Simulation summary

TaCoSi (space group #166) was studied in SevenNet-l3i5 (machine-learned potential), where its formation enthalpy equals -0.27 eV/atom.

The tungsten-zirconium pair (W_Hf–Zr_Hf) in monoclinic hafnia was studied in hybrid DFT (HSE06) (remark: some electrons of W_Hf–Zr_Hf(-3) may be the host's own; shallow levels aren't counted), where its q_min (most negative stable charge) equals -3 e.

Within hybrid DFT (HSE06), C5Cl3MnO5Sn (space group #14) is found to have a computed band gap of 4.69 eV.

Cu2CdSiSeTe3 (space group #8) was studied in DFT (LDA), where its compression modulus equals 63 GPa.

Within r²SCAN with HSE06 band edges, substitutional europium on the thallium site in TlAlSiO4 (space group #62) (remark: further charges may be stable) is found to have a ZPL position for electron capture by a center of charge +2 of 3.29 eV, a Franck-Condon shift dFC for capture of an electron by a center of charge +2 of 0.78 eV, a mean energy of the phonons coupled to electron capture by a center of charge +2 of 60 meV, a Huang–Rhys factor S (lower bound, electron capture, q = +2) of 13.0, a classical electron capture barrier ΔEb (initial charge +2) of 2.01 eV and a peak emission energy Eem for electron capture at charge +2 (if radiative) of 2.50 eV.

MoPtSe2Te2 (space group #8) was studied in DFT (LDA), where its computed band gap equals 0.00 eV.

Pd2ZnIn (space group #225) was studied in DFT (r2SCAN), where its C_abs/V of a small sphere in water (400–700 nm) equals 38 μm²/μm³ and its C_abs/V of a small sphere in water (700–1350 nm) equals 1.3 μm²/μm³.

orthopyroxene LiInGe2O6 (gap: G0W0) was studied in G0W0@r²SCAN, where its computed lowest direct QP bandgap (G0W0, before subtracting the exciton binding energy) equals 5.46 eV.

Within DFT-PBEsol, CdZn5SSe5 (space group Cm) (+1.2% shear strain between [001] and [010]) (remark: doubtful) is found to have a static dielectric constant ε0 of 10.1.

Within DFT (r2SCAN), barite-type CaSO4 (space group Pnma) is found to have a magnitude of CQ(S) of 0.652 MHz and a highest NQR transition frequency for S of 0.329 MHz.

LiAc3B2O8 (space group P-3m1) was studied in DFT (r2SCAN), where its energy above the convex hull equals 21 meV atom⁻¹, its cohesive energy per atom equals 6.62 eV/atom, its mass density equals 8.32 g/cm³ and its formation energy E_f calculated with spin–orbit coupling (SOC) equals -3.238 eV/atom.

Within hybrid DFT (HSE06), Ag2GaBS4(101) (space group #82) (outermost layer Ag, subsurface S, from the bulk band edges) is found to have a VBM depth below vacuum of 5.96 eV.

ScCu2 (space group #139) was studied in HSEsol, where its formation enthalpy equals -0.26 eV/atom.

C4H6Cl4N2Zr (space group #14) was studied in r²SCAN+rVV10, where its energy above the convex hull equals 209 meV atom⁻¹, its cohesive energy per atom equals 4.56 eV/atom and its mass density equals 2.03 g/cm³.

Within DFT (r2SCAN), FeRhPd2 (space group #99) is found to have a single-crystal elastic constant C11 of 280 GPa, a single-crystal elastic constant C12 of 91.9 GPa, a single-crystal elastic constant C13 of 179 GPa, a single-crystal elastic constant C33 of 234 GPa, a single-crystal elastic constant C44 of 91.9 GPa and a single-crystal elastic constant C66 of 50.1 GPa.

ordered GaSe0.75S0.25 (space group #8) (Cm ordering, 50% unlike pairs) was studied in PBEsol+D3(BJ) (remark: doubtful: it includes the strain energy of another functional's geometry), where its formation enthalpy equals -0.55 eV/atom.

Within DFT (r2SCAN), potassium nitrite (KNO2) (space group #14) is found to have a phonon free energy at 50 K of 70 meV atom⁻¹, a phonon free energy at 100 K of 65 meV atom⁻¹, a phonon free energy at 200 K of 45 meV atom⁻¹, a phonon free energy at 298 K of 17 meV atom⁻¹, a phonon free energy at 600 K of -107 meV atom⁻¹ and a phonon free energy at 1000 K of -323 meV atom⁻¹.

Within DFT (r2SCAN), La5Pb3Sb (space group #193) is found to have an elastic shear modulus of 23.0 GPa, an elastic modulus (E) of 58.2 GPa, a Poisson ratio (ν) of 0.27, a mass density of 7.73 g/cm³, a bulk modulus of 34.7 GPa and a Ranganathan–Ostoja-Starzewski anisotropy index of 1.9.

Within DFT (r2SCAN), Sr2Pd4InGe3 (space group #115) is found to have a Sr 4d partial density of states at the Fermi level per eV per Sr atom of 0.49, a Pd 4d partial density of states at the Fermi level per eV per Pd atom of 0.29, an In 5s partial density of states at the Fermi level per eV per In atom of 0.061, an In 5p partial density of states at the Fermi level per eV per In atom of 0.56, a Ge 4s partial density of states at the Fermi level per eV per Ge atom of 0.048 and a Ge 4p partial density of states at the Fermi level per eV per Ge atom of 0.61.

ZrTiFe4 (space group P-3m1) was studied in DFT (r2SCAN), where its plasma energy equals 2.99 eV, its Fermi velocity vF (rms) equals 2.98 ×10⁵ m/s, its ρ0λ product equals 17.6 ×10⁻¹⁶ Ω m², its minimum plasma frequency equals 2.73 eV, its ωp,max equals 3.47 eV and its ρλ product along the best axis equals 12.7 ×10⁻¹⁶ Ω m².

Zr4CuGa3 (space group Pmm2) was studied in DFT (r2SCAN) (remark: metallic, and in good metals electrons carry most of the heat), where its ratio of bulk modulus to shear modulus equals 2.04, its P-wave velocity VP equals 5.39 km s⁻¹, its transverse acoustic velocity equals 2.94 km s⁻¹, its average speed of sound equals 3.27 km s⁻¹, its Debye temperature (ΘD) equals 366 K and its amorphous limit of the lattice thermal conductivity equals 0.88 W/m-K.

Within DFT-PBEsol, HfZr3SnO10 (space group R3m) is found to have an atomic volume of 10.8 Å³/atom.

Within hybrid DFT (HSE06), D019 titanium trialuminide is found to have a D(E) averaged from about 0.4 eV below to about 0.4 eV above EF of 0.396 states/eV per atom.

ordered Sn0.625Si0.375 (space group #215) was studied in SOGGA, where its atomic volume equals 28.4 Å³/atom.